{"compound": "tetragonal Fe-Zn compound Fe2Zn3", "space_group": "I4/mmm", "method": "r²SCAN", "unit cell volume [Å³]": 128.5, "number of formula units Z": 2}
{"compound": "BaSnO3", "space_group": "R-3c", "method": "MS-PBEl", "volume of the conventional unit cell (hexagonal axes) [Å³]": 433.3, "number of formula units Z": 6, "volume per atom [Å³]": 14.44}
{"compound": "V2Al2B", "space_group": "Amm2", "method": "PET-MAD-S 1.6 (machine-learned potential)", "volume of the conventional unit cell (20 atoms) [Å³]": 267.4, "volume per atom [Å³]": 13.37}
{"compound": "orthorhombic Si2N2O (disilicon dinitride oxide)", "space_group": "Cmc21", "method": "MACE-MPA-0+D3(BJ) (machine-learned potential)", "volume of the unit cell (20 atoms) [Å³]": 237.9}
{"compound": "Tb2Ta3Si4", "space_group": "P21/c", "method": "r²SCAN", "volume of the unit cell [Å³]": 320.6, "number of atoms in the cell": 18}
{"compound": "orthorhombic calcium germanide (CaGe)", "space_group": "Cmcm", "method": "r²SCAN", "unit cell volume (Z = 4) [Å³]": 197.1}
{"compound": "rhombohedral GaInSSe", "space_group": "R3m", "method": "PBE+D3(BJ)", "unit cell volume (hexagonal axes) [Å³]": 299.9, "number of formula units Z": 3}
{"compound": "hexagonal Co-Cu compound Co5Cu", "space_group": "P-62m", "method": "PET-OMat-S (machine-learned potential)", "cell volume V (6 atoms) [Å³]": 65.75}
{"compound": "rhombohedral Hf3Sc2C4N", "space_group": "R3m", "method": "PBEsol", "volume of the unit cell (hexagonal axes, Z = 3) [Å³]": 362.7}
{"compound": "tetragonal hafnium tantalum carbide (HfTa4C4)", "space_group": "I4/m", "method": "r²SCAN", "unit cell volume [Å³]": 225.0, "number of atoms in the cell": 18}
{"compound": "monoclinic KCs5AsI3", "space_group": "P21/m", "method": "r²SCAN", "conventional cell volume [Å³]": 4353, "number of formula units Z": 8, "volume per atom [Å³]": 54.41}
{"compound": "tetragonal Ca-Rh-Cu-Ga compound Ca2RhCu3Ga4", "space_group": "P-4m2", "method": "r²SCAN", "volume of the conventional unit cell [Å³]": 173.5, "number of atoms in the cell": 10}
{"compound": "GaCsS2-mC16", "method": "r²SCAN+rVV10", "cell volume V (Z = 4) [Å³]": 482.6}
{"compound": "cubic iron cobalt gallium silicide (Fe4Co8Ga3Si)", "space_group": "Pm-3m", "method": "PBEsol", "cell volume [Å³]": 177.2, "number of formula units Z": 1}
{"compound": "CsCl-type ZnAu", "method": "HSE06", "unit-cell volume [Å³]": 31.75, "number of atoms in the cell": 2}
{"compound": "orthorhombic ordered In0.5Ga0.5As0.5Sb0.5", "space_group": "Pmm2", "method": "PET-OMat-S (machine-learned potential)", "volume of the conventional unit cell (4 atoms) [Å³]": 119.4}